Calculated properties

| compound | symmetry | theory | result |
|---|---|---|---|
| Ag7AsS6 | P213 | vdW-DF-cx | unit-cell volume 1114 Å³; number of atoms in the cell 56; volume per atom 19.90 Å³ |
| LaZn₂SbAs | P4/nmm, no. 129 | DFT-HSE06 | unit-cell volume (10 atoms) 230.0 Å³; volume per atom 23.00 Å³ |
| tetradymite (Bi₂Te₂S) | - | optB86b-vdW | unit-cell volume (hexagonal axes) 475.4 Å³; number of atoms in the cell 15 |
| Cd5SeTe4 | Imm2 | DFT-HSE06 | unit-cell volume (20 atoms) 679.6 Å³; volume per atom 33.98 Å³ |
| HfO2 | P-3m1 | PBE+D3(BJ) | unit-cell volume 41.79 Å³; number of atoms in the cell 3; volume per atom 13.93 Å³ |
| MgCo₂O₄ | Fd-3m, no. 227 | SevenNet-0 (machine-learned potential) | unit-cell volume 542.9 Å³; number of formula units Z 8 |
| MgZnO2 | R3m | SevenNet-l3i5 (machine-learned potential) | unit-cell volume (hexagonal axes, 12 atoms) 148.0 Å³; volume per atom 12.33 Å³ |
| NaCaGaN₂ | Ima2, no. 46 | r2SCAN+rVV10 | unit-cell volume 277.6 Å³; number of atoms in the cell 20 |
| CoNi₃Cu₄ | P-4m2, no. 115 | PET-OMat-S (machine-learned potential) | unit-cell volume 89.95 Å³; number of formula units Z 1; volume per atom 11.24 Å³ |
| Mg₂Hg₂SeTe₃ | Pmm2, no. 25 | SevenNet-0 (machine-learned potential) | unit-cell volume 271.3 Å³; number of formula units Z 1; volume per atom 33.91 Å³ |
| cubic Ag₂WO₄ | - | DFT-PBE | unit-cell volume (Z = 8) 853.4 Å³; volume per atom 15.24 Å³ |
| SrRhAs | P2₁3, no. 198 | WC | unit-cell volume (12 atoms) 276.5 Å³; volume per atom 23.04 Å³ |
| Ba₂Sc₂Se₅ | C2/m, no. 12 | DFT-r2SCAN | unit-cell volume 517.3 Å³; number of atoms in the cell 18; volume per atom 28.74 Å³ |
| RbAlSiO4 | P63 | SevenNet-l3i5 (machine-learned potential) | unit-cell volume 219.4 Å³; number of formula units Z 2 |
| Y₂Ru₄Ge₂AsP | Amm2, no. 38 | SOGGA | unit-cell volume 331.6 Å³; number of atoms in the cell 20 |
| MgSn3S4 | R-3m | MACE-MPA-0 (machine-learned potential) | unit-cell volume (hexagonal axes, Z = 3) 561.6 Å³ |
| Li₂CaMgAl₂N₄ | P1, no. 1 | DFT-r2SCAN | unit-cell volume (Z = 2) 217.8 Å³ |
| TaW₂B | Pmmn, no. 59 | DFT-r2SCAN | unit-cell volume 217.3 Å³; number of atoms in the cell 16 |
| AlPbP | P3m1, no. 156 | PET-OMat-S (machine-learned potential) | unit-cell volume 157.7 Å³; number of formula units Z 2 |
| Pb2SSe | P4/mmm | PET-MAD-S 1.6 (machine-learned potential) | unit-cell volume 112.7 Å³; number of formula units Z 1; volume per atom 28.19 Å³ |
| K₂Pd₂PtTe₄ | C2/m, no. 12 | r2SCAN+rVV10+SOC | unit-cell volume 529.9 Å³; number of atoms in the cell 18 |
| Ni₅OF₈ | P-1, no. 2 | r2SCAN+U | unit-cell volume 310.0 Å³; number of formula units Z 2 |
| RbIrSe₂ | R3m, no. 160 | DFT-PBEsol | unit-cell volume (hexagonal axes, Z = 3) 283.2 Å³ |
| BaMgFeH6 | F-43m | DFT-PBE | unit-cell volume (Z = 4) 391.9 Å³; volume per atom 10.89 Å³ |
| La₃Rh₄Al₇ | C2/m, no. 12 | DFT-r2SCAN | unit-cell volume (Z = 2) 536.2 Å³ |
| SnGe₆Si | P3m1, no. 156 | revTPSS | unit-cell volume 193.5 Å³; number of formula units Z 1 |
| SnO₂ | I-42d, no. 122 | SevenNet-l3i5+D3(BJ) (machine-learned potential) | unit-cell volume 265.9 Å³; number of formula units Z 4 |
| PdCuIn | P3m1 | SevenNet-l3i5 (machine-learned potential) | unit-cell volume 98.08 Å³; number of atoms in the cell 6 |
| Ir4Zn3Si | I4/mmm | DFT-r2SCAN | unit-cell volume 212.5 Å³; number of atoms in the cell 16 |
| Ga3Al4P6N | R3m | DFT-PBEsol | unit-cell volume (hexagonal axes) 799.5 Å³; number of atoms in the cell 42; volume per atom 19.03 Å³ |
| Li₂Cu₃Zn | R-3m, no. 166 | DFT-r2SCAN | unit-cell volume (hexagonal axes, Z = 3) 247.9 Å³; volume per atom 13.77 Å³ |
| HfMoPt₄ | Pmmm, no. 47 | HISS | unit-cell volume (6 atoms) 93.89 Å³ |